With BLYP, we obtain for Nb2WTaC4 (space group Cm) a cell volume V (Z = 2) of 188.3 Å³. With PBE, we obtain for AlLuO3 (space group C2/m) a unit cell volume of 264.0 Å³ and a number of atoms in the cell of 20. With PBEsol, we obtain for Fe3Se4 (space group C2/m) a cell volume V (14 atoms) of 213.3 Å³ and a volume per atom of 15.24 Å³. With CHGNet 0.3.0+D3(BJ) (machine-learned potential), we obtain for antiperovskite Ca3SnO (space group Pm-3m) a conventional cell volume (5 atoms) of 110.6 Å³ and a volume per atom of 22.12 Å³. Calculations on BaPbTi2O6 (space group P4/mmm) with rSCAN yield a volume of the unit cell of 124.1 Å³ and a number of formula units Z of 1. With r²SCAN, we obtain for Ca2BiScO6 (space group P21/c) a unit cell volume of 257.0 Å³ and a number of atoms in the cell of 20. With r²SCAN, we obtain for CsHgNbTe4 (space group I-4) a conventional cell volume of 559.4 Å³ and a number of atoms in the cell of 14. With r²SCAN, we obtain for SrCuC (space group P1) a volume of the unit cell of 1120 Å³ and a number of formula units Z of 21.